| Compound | Space group | System | Method | E_m for Cl vacancy migration (ML potential) [eV] |
|---|---|---|---|---|
| Cd2Cl2S | #122 | ion: Cl, by: vacancy | the learned potential PET-MAD (on structures that it relaxed and DFT didn't) | 0.24 |